Crystal  Symmetry  System  Functional  Result
Sc₃In₂Al₂N₇  R3̄m, rhombohedral  -2% biaxial strain parallel to (0001)  PET-OMat-S (machine-learned potential)  energy relative to the unstrained cell 13.63 meV/atom; mean in-plane stress, positive in tension -10.24 GPa
zinc blende MgTe  -  uniaxial strain ε = -4.5% along [111]  PET-MAD-S 1.6 (machine-learned potential)  energy relative to the unstrained cell 9.853 meV/atom; uniaxial stress, positive in tension -2.049 GPa